compound, space group, method, result
C10H20Cl2CuN4O10, P-1, r2SCAN+rVV10, mean N Bader volume 11.1 Å3; mean H Bader volume 3.3 Å3; mean Cu Bader volume 11.2 Å3; mean C Bader volume 7.2 Å3; mean O Bader volume 17.6 Å3; mean Cl Bader volume 28.6 Å3
KH2SCl, Pmma, r2SCAN+rVV10, mean K Bader volume 21.8 Å3; mean H Bader volume 6.2 Å3; mean S Bader volume 34.2 Å3; mean Cl Bader volume 36.0 Å3
La3As2Te, Immm, r2SCAN+rVV10, mean La Bader volume 23.5 Å3; mean As Bader volume 36.5 Å3; mean Te Bader volume 41.0 Å3
ScCu2Si2, I4/mmm, r²SCAN, mean Sc Bader volume 11.3 Å3; mean Cu Bader volume 13.5 Å3; mean Si Bader volume 17.1 Å3
CaSc2Au2, P4/mbm, r²SCAN, mean Ca Bader volume 15.4 Å3; mean Sc Bader volume 13.0 Å3; mean Au Bader volume 35.2 Å3
Sr2Zn2Sb2O, P63/mmc, r²SCAN, mean Sr Bader volume 19.7 Å3; mean Zn Bader volume 16.0 Å3; mean Sb Bader volume 41.3 Å3; mean O Bader volume 15.3 Å3
ordered LaIn0.5Al1.5, Fmmm, r²SCAN, mean La Bader volume 25.5 Å3; mean In Bader volume 36.0 Å3; mean Al Bader volume 24.3 Å3
Heusler Cu2TiIn, -, r²SCAN, mean Cu Bader volume 15.3 Å3; mean Ti Bader volume 11.0 Å3; mean In Bader volume 18.0 Å3